| Formula | Symmetry | Functional | Computed electronic band gap [eV] |
|---|---|---|---|
| La2AlN3 | No. 15 | HSE06 | 2.57 |
| LiSr2InB4O10 | No. 14 | r2SCANh | 5.68 |